Q: What does r²SCAN give for 1T-hafnium ditelluride?
A: The characteristic Debye temperature Θ is 135 K.